Ag3 Nb1 Se4 [P-43m, cubic] by r2SCAN -> lowest zone-center optical phonon frequency (negative if imaginary) 38.16 1/cm, mean κ_lat (T = 300 K) 1.968 W/m-K, orientation-averaged phonon thermal conductivity at 300 K for isotopically pure material 1.975 W/m-K
Ge2 Ta1 Ti1 V2 [P4mm, tetragonal] by SevenNet-0 (machine-learned potential) -> lowest zone-center optical phonon frequency (negative if imaginary) 89.21 1/cm